Formula & Symmetry & Case & Functional & Remark & Result & lab value \\
\hline
C$_{6}$H$_{16}$In$_{2}$N$_{2}$Se$_{5}$ & C2/c, no. 15 & - & r2SCAN+rVV10 & - & energy above hull 19 meV/atom; cohesive energy 3.91 eV/atom; density 3.09 g/cm³ & - \\
SrSi2B2O8 & Pnma & electrons & r2SCAN + SOC & - & Seebeck coefficient at 600 K (doping 1e+18 per cm³) -500 μV/K; Seebeck coefficient at 600 K (doping 1e+19 per cm³) -304 μV/K; Seebeck coefficient at 600 K (doping 1e+20 per cm³) -129 μV/K & - \\
Al$_{3}$PdSr & Pnma, no. 62 & - & DFT-r2SCAN & - & resistivity times mean free path along worst axis 33.2 ×10⁻¹⁶ Ω m² & - \\
Sr2MnTiO5 & Ima2 & - & r2SCAN+U & - & mean Bader basin volume (Sr) 16.1 Å³; mean Bader basin volume (Mn) 13.7 Å³; mean Bader basin volume (Ti) 6.8 Å³; mean Bader basin volume (O) 14.1 Å³ & - \\
RuS$_{2}$ & Pbca, no. 61 & - & DFT-HSE06 & - & theoretical least direct gap 2.19 eV & RuS2 (Pa-3): smallest direct gap = 1.85 eV \\
CaF2 & Fm-3m & Na on Ca's site next to O on F's site & DFT-HSE06 & the host may rearrange around Na_Ca–O_F(0) & binding energy (positive if they attract) (between neutral defects) 1.90 eV & - \\
TiZrSc$_{4}$O$_{2}$ & P$\bar{6}$m2, no. 187 & 1 + 1 superlattice & TM & doubtful: it includes the strain energy of another functional's geometry & formation energy -1.51 eV/atom & - \\
RuAg$_{3}$O$_{4}$ & P$\bar{1}$, no. 2 & - & DFT-r2SCAN & - & formation energy -0.53 eV/atom & - \\
GaPt$_{2}$Hf$_{2}$Sb & I$\bar{4}$2d, no. 122 & n-type carriers & r2SCAN + SOC & The undoped crystal's own electrons and holes change the coefficient by 10 μV/K or more up to 10¹⁸ per cm³ at 900 K, and the second set's often at heavier doping and lower temperature too. Those values hang on the gap, and on giving electrons and holes the same relaxation time. HSE06 gives these bands a gap of 1.20 eV & highest power factor over relaxation time (300 K) 12 ×10¹⁰ W/(m K² s); highest power factor over relaxation time (600 K) 30 ×10¹⁰ W/(m K² s); highest power factor over relaxation time (900 K) 51 ×10¹⁰ W/(m K² s) & - \\
Nb$_{5}$Ta$_{3}$Sc & Imm2, no. 44 & - & PET-OMAD-S (machine-learned potential) & - & transverse speed of sound in a polycrystal 1.282 km/s; elastic Debye temperature 165.6 K & - \\
SnSr$_{3}$Ge$_{3}$ & Cmcm, no. 63 & - & DFT-r2SCAN & - & plasma frequency 2.08 eV; rms Fermi velocity 3.63 ×10⁵ m/s; resistivity times mean free path 46.6 ×10⁻¹⁶ Ω m²; lowest plasma frequency 1.64 eV; highest plasma frequency 2.40 eV; resistivity times mean free path along best axis 36.3 ×10⁻¹⁶ Ω m² & - \\
Nb2NiRh2 & C2/m & - & DFT-r2SCAN & - & unscreened plasma energy of free electrons 4.39 eV; least unscreened plasma energy over polarisations 4.12 eV; lowest plasmon 11.28 eV; plasmonic quality −ε1/ε2 at 633 nm 0.01; sunlight absorbed by an opaque piece 36 %; daylight through a 10 nm film 15 % & - \\
Be2GeP2S & I-4m2 & temperature: 300 & Boltzmann equation in PET-MAD, on a structure that the potential relaxed and DFT didn't & - & share of the lattice thermal conductivity that is tunnelling between modes at 300 K by the Boltzmann equation in a learned potential 0.12 %; share of the heat-carrying phonons' scattering that is by four-phonon collisions at 300 K by the Boltzmann equation in a learned potential 4.6 %; free path beyond which half of the heat is carried at 300 K by the Boltzmann equation in a learned potential 225.3 nm; lattice thermal conductivity along a at 300 K by the Boltzmann equation in a learned potential 71.58 W/(m K); lattice thermal conductivity along b at 300 K by the Boltzmann equation in a learned potential 71.58 W/(m K); lattice thermal conductivity along c at 300 K by the Boltzmann equation in a learned potential 30.41 W/(m K) & - \\
SrPtWO6 & P312 & at 600 K & DFT-r2SCAN & - & lattice thermal conductivity 2.4 W/(m K); isotopically pure lattice thermal conductivity 2.4 W/(m K); lattice thermal conductivity in 100 nm grains 2.0 W/(m K); lattice thermal diffusivity 0.90 mm²/s; isochoric heat capacity 2.70 MJ/(m³ K); heat capacity weighted anharmonic linewidth percent of frequency 3.4 & - \\
double perovskite IrYBa$_{2}$O$_{6}$ & - & - & DFT-PBEsol & - & current weighted mean free path at 300 K 6.0 nm; currents spin polarisation towards the majority -100 % & - \\
C40 VGe2 & P6422 & - & DFT-r2SCAN & - & reflectance (450 nm) 49 %; reflectance (550 nm) 51 %; reflectance (633 nm) 56 %; reflectance (650 nm) 57 % & - \\